Computed values

Q: What does r²SCAN+rVV10 give for RhBa6P2I3 (C2/m)?
A: The enthalpy of formation is -1.47 eV/atom.

Q: What does r2SCAN meta-GGA give for MgGeS3 (C2/c)?
A: The enthalpy of formation is -0.87 eV/atom.

Task: estimate the RPA@r²SCAN result for Ir2Nb2SiGe (P-6m2).
Answer: enthalpy of formation -0.67 eV/atom

Task: estimate the r2SCAN meta-GGA result for AuPd3Sr2As4 (P-4m2).
Answer: enthalpy of formation -0.77 eV/atom

Task: estimate the HSE06+D3 result for GaInCuAgTe4 (I-4).
Answer: enthalpy of formation -0.32 eV/atom

Q: What does r2SCAN meta-GGA give for CuLi2N (Pnma)?
A: The enthalpy of formation is -0.37 eV/atom.

Task: estimate the r2SCAN meta-GGA result for Al3Ga5N5As3 (Pm).
Answer: enthalpy of formation -0.08 eV/atom

Q: What does r²SCAN+U give for Cu2Be5SiO8 (P2/m)?
A: The enthalpy of formation is -2.53 eV/atom.

Q: What does r2SCAN meta-GGA give for BiIn2P (I-42d)?
A: The enthalpy of formation is -0.19 eV/atom.

Task: estimate the DFT (PBEsol) result for AlPd3 (Pm-3m).
Answer: enthalpy of formation -0.63 eV/atom

Q: What does r²SCAN+rVV10 give for NpBaNaBr6 (P-31c)?
A: The enthalpy of formation is -2.04 eV/atom.

Task: estimate the r2SCAN meta-GGA result for Hf16Li8N21 (C2/m).
Answer: enthalpy of formation -1.69 eV/atom

Q: What does r²SCAN+U give for Co2CaF6 (P-31m)?
A: The enthalpy of formation is -2.97 eV/atom.

Task: estimate the HSE06 hybrid DFT result for Pb4CdSe5 (I4/mmm).
Answer: enthalpy of formation -0.59 eV/atom